Pd12MgSc3 (P4/mmm) by DFT-r2SCAN -> heat of formation -0.77 eV per atom